{"formula": "Pb7S5Se2", "sg": "P-1", "case": "neutral Se vacancy, 28-atom cell, from the pure elements", "xc": "DFT-LDA", "remark": "doubtful: it includes the strain energy of another functional's geometry", "defect formation energy [eV]": 2.42}
{"formula": "cubic SrTiO3", "sg": "Pm-3m", "case": "neutral O vacancy, O-rich", "xc": "r²SCAN", "defect formation energy [eV]": 5.01}
{"formula": "PbN2S2", "sg": "P212121", "case": "neutral Pb vacancy, 40-atom cell, from the pure elements", "xc": "DFT-LDA", "remark": "doubtful: it includes the strain energy of another functional's geometry", "defect formation energy [eV]": 2.70}
{"formula": "RhCo2Ni3Al6", "sg": "P4/mmm, No. 123", "case": "neutral V_Ni (site 1 of 2), 48-atom cell, from the pure elements", "xc": "BEEF-vdW", "remark": "doubtful: it includes the strain energy of another functional's geometry", "defect formation energy [eV]": 1.19}
{"formula": "chalcopyrite cadmium germanium phosphide", "case": "neutral V_P, P-rich", "xc": "r²SCAN", "defect formation energy [eV]": 2.10}
{"formula": "Hf2RuSi2", "sg": "C2/m", "case": "neutral Hf vacancy (15-fold site), 30-atom cell, from the pure elements", "xc": "r²SCAN", "defect formation energy [eV]": 4.11}
{"formula": "KCuH2", "sg": "C2/m, No. 12", "case": "neutral V_K, 32-atom cell, from the pure elements", "xc": "r²SCAN", "defect formation energy [eV]": 1.85}
{"formula": "ordered Mg0.25Cd0.75Se0.25Te0.75", "sg": "R3m, No. 160", "case": "neutral Cd_i, 32-atom cell, from the pure elements", "xc": "HSE", "remark": "doubtful: it includes the strain energy of another functional's geometry", "defect formation energy [eV]": 2.33}
{"formula": "Ba3Ti2SnO9", "sg": "Cmm2, No. 35", "case": "neutral O_i, 30-atom cell, from the pure elements", "xc": "GGA-PBEsol", "defect formation energy [eV]": 1.52}
{"formula": "SrPt2ZnIn", "sg": "I-4m2, No. 119", "case": "neutral V_Pt, 25-atom cell, from the pure elements", "xc": "r²SCAN+SOC", "remark": "doubtful: it includes the strain energy of another functional's geometry", "defect formation energy [eV]": 1.67}
{"formula": "GaBP2", "sg": "Pmc21", "case": "neutral Ga interstitial, 32-atom cell, from the pure elements", "xc": "HSE", "remark": "doubtful: it includes the strain energy of another functional's geometry", "defect formation energy [eV]": 3.93}
{"formula": "In2AlN3", "sg": "P3m1, No. 156", "case": "neutral V_N (site 4 of 6), 36-atom cell, from the pure elements", "xc": "GGA-PBEsol", "defect formation energy [eV]": 2.09}
{"formula": "Mn4AlSnC2", "sg": "P-6m2, No. 187", "case": "neutral V_Al, 32-atom cell, from the pure elements", "xc": "HSE", "remark": "not the ground state; doubtful: it includes the strain energy of another functional's geometry", "defect formation energy [eV]": 1.90}
{"formula": "nickel diselenite", "sg": "C2/c, No. 15", "case": "neutral V_O (site 1 of 3), 32-atom cell, from the pure elements", "xc": "DFT-LDA", "remark": "doubtful: it includes the strain energy of another functional's geometry", "defect formation energy [eV]": 1.73}
{"formula": "1T-HfS2", "sg": "P-3m1", "case": "neutral S vacancy, S-rich", "xc": "r²SCAN+rVV10", "defect formation energy [eV]": 4.19}
{"formula": "CsVS2O8", "sg": "P-3, No. 147", "case": "neutral H_i, 36-atom cell, from the pure elements", "xc": "GGA-PBEsol", "defect formation energy [eV]": 0.61}